crystal & symmetry & expt. & functional & electrical resistivity at 300 K [μΩ·cm] \\
\hline
A15 Mo3Ga & - & - & DFT (r2SCAN) & 26 \\
BaSrTa2O6 & P4/mmm, tetragonal & - & DFT (PBEsol) & 9 \\
La3Ir2B2N3 & I4/mmm, tetragonal & - & PBEsol+SOC & 46 \\
C40 TaSi2 & P6_222, hexagonal & resistivity = 46.1 μΩ cm (293 K) & DFT (r2SCAN) & 29 \\
TaMoRuPt & Pmmm & - & DFT (r2SCAN) & 12 \\
Zr8C4O3 & R-3m, rhombohedral & - & DFT (r2SCAN) & 42 \\
ZrNbCSi & P-3m1 & - & DFT (r2SCAN) & 34 \\
AgCd5 & Cm & - & DFT (r2SCAN) & 6 \\